DFT results

formula  space group  case  theory  remark  result
La$_2$Rh$_3$Ir$_3$B$_4$  P2/m  193Ir Mössbauer spectrum  DFT (r2SCAN)  -  mean IS (vs. metallic Ir) 0.23 mm/s
InGaAs$_2$ covered by amorphous Y$_2$O$_3$  -  -  r2SCAN with hybrid band edges  a learned potential made the glass; this method failed its lab check  conduction-band offset ΔE$_c$ (barrier for electrons) 2.441 eV; valence-band offset ΔE$_v$ (barrier for holes) 2.502 eV
Ga2Si2O7  P21/c  Ga vacancy  r2SCAN with HSE06 band edges  -  unpaired electron count at charge +2 1; unpaired electron count at charge +1 0.00; unpaired electron count at charge -2 1; unpaired electron count at charge -3 0.00
SrMoF$_6$  C2  -  vdW-DF2  -  calculated E$_{gap}$ 0.3 eV
K3GaO3  C2/m  -  DFT (r2SCAN)  -  mean vibrational wavenumber of the K sublattice 135 cm⁻¹; mean vibrational wavenumber of the Ga sublattice 241 cm⁻¹; mean vibrational wavenumber of the O sublattice 357 cm⁻¹
MgFe$_5$  F-43m  -  DFT (r2SCAN)  -  principal EFG component V$_{zz}$ at the Mg site 0.00 ×10²¹ V/m²
CuCrS2  R3m  -  DFT (r2SCAN)  -  absolute value of the nuclear quadrupole coupling constant of chromium 0.210 MHz; highest ν$_{NQR}$(Cr) 0.105 MHz
tetragonal Hf$_5$Te$_4$ (110) grown on monoclinic B$_4$C (010)  -  -  r2SCAN+rVV10  -  d$_{min}$ (film–substrate) 2.16 angstrom
VNi3 on α-Ga2O3(0001)  -  -  r2SCAN with HSE06 band edges  this method failed its lab check  p-SBH 4.12 eV
NiAgCu$_2$  P4mm  -  SG4  -  DOS near E$_F$ (about ±0.2 eV) 0.534 states/eV per atom; average electron speed at the Fermi level 5.032 10⁵ m/s; isotropically averaged Drude plasma energy 5.861 eV; in-plane Drude plasma frequency 5.821 eV; Drude plasma frequency for light polarized along c 5.940 eV; directionally averaged resistivity–mean free path product 8.743 10⁻¹⁶ Ω m²
monoclinic SiAs  -  at 1.5 GPa  r2SCAN+D3(BJ)  -  maximum distance from As to its first-shell neighbors 2.393 angstrom; volume change -4.915 %
TaRu$_3$  P-6m2  isolated Te impurity  DFT (r2SCAN)  it replaces Ta; with a chemical potential of -1.07 eV for the replaced atom  ΔH$_{sol}$ (elemental solute reference) -0.31 eV
(010) Ag(AsF$_6$)F surface  Pnma  2 F termination above AgAsF$_3$, from the bulk band edges  DFT (r2SCAN)  -  E$_{vac}$ − E$_{VBM}$ 9.1 eV
ordered TiMnRhGe$_{0.5}$Si$_{0.5}$  P-4m2  -  DFT (r2SCAN)  -  compression modulus 231 GPa
AgICl  C2/m  -  r2SCAN+rVV10  -  real part of the dielectric function at 633 nm -5.1; Im(ε) at 633 nm 3.5
(210) LiSbF$_4$ surface  P2$_1$3  F (out of SbF$_2$) termination above Sb, F, SbF (out of SbF$_2$) and Li, from the bulk band edges  hybrid DFT (HSE06)  -  E$_{vac}$ − E$_{VBM}$ 8.2 eV
TlMo$_3$Te$_3$  P6$_3$/m  -  r2SCAN+rVV10  -  compression modulus 43 GPa
27H-SiC  P3m1  -0.5% biaxial strain in the (0001) plane  DFT (PBEsol)  -  energy relative to the unstrained structure 0.973 meV atom⁻¹; mean in-plane stress (negative in compression) -3.046 GPa
baryte (BaSO$_4$)  -  -  hybrid DFT (HSE06)  -  calculated E$_{gap}$ 8.1 eV
ZrO$_2$  P4$_2$/nmc  P-on-O substitution  r2SCAN with HSE06 band edges  further charges may be stable  (-/+) defect level above the top of the valence band 3.66 eV; (-/+) defect level below the bottom of the conduction band 2.05 eV
BaPd$_5$Ge$_2$  Immm  -  DFT (r2SCAN)  -  elastic stiffness C44 24.0 GPa; elastic stiffness C55 51.8 GPa; elastic stiffness C66 39.3 GPa
BiSb$_3$S$_4$Br$_4$  P1  -  rVV10  -  compression modulus 25 GPa
3C-Ag (100) grown on rhombohedral RbLaSe$_2$ (10-14), lattice match 2  -  -  r2SCAN+rVV10  -  d$_{min}$ (film–substrate) 2.86 angstrom; interfacial dipole 1.43 eV
Ca$_2$Zn$_5$Sn  Cmcm  -  DFT (r2SCAN)  -  imaginary part of the interband dielectric function at 3 eV 12; imaginary part of the interband dielectric function at 5 eV 5.2
HfSn$_3$S$_3$Se$_5$  P3m1  -  HSE06+D3(BJ)  -  c$_{13}$ 15.38 GPa; c$_{33}$ 43.41 GPa; c$_{44}$ 13.46 GPa; Poisson's ratio ν$_H$ in the Hill approximation 0.238
In$_3$Te  Imma  -  r2SCAN+rVV10  -  elastic stiffness C44 6.4 GPa; elastic stiffness C55 10.7 GPa; elastic stiffness C66 2.8 GPa
Nd$_7$Co$_6$Al$_7$  P4/mbm  -  DFT (r2SCAN)  -  M$_{tot}$ (excl. 4f) 0.00 μB per formula unit
CaZn$_2$SiGe  Cmcm  -  hybrid DFT (HSE06)  -  calculated E$_{gap}$ 0.0 eV
Mn$_2$B$_3$  P6$_3$/mmc  -  hybrid DFT (HSE06)  -  atomic volume 8 A^3/atom
ScSn$_2$ on a β-Ga$_2$O$_3$ (001) substrate  -  -  r2SCAN with HSE06 band edges  this method failed its lab check  n-SBH -0.11 eV; p-SBH 4.30 eV
tetragonal AlGaAs$_2$ (100) [zincblende (110)] deposited on tetragonal ZnSiAs$_2$ (110)  -  -  r2SCAN+rVV10  not checked against measurements  ΔE$_v$ (AlGaAs$_2$ relative to ZnSiAs$_2$) -0.13 eV; ΔE$_c$ (AlGaAs$_2$ relative to ZnSiAs$_2$) -0.09 eV
C$_{27}$H$_{22}$N$_2$O  P-1  at 2 GPa  TASK  -  calculated smallest valence-to-conduction band gap at the same k-point 2.328 eV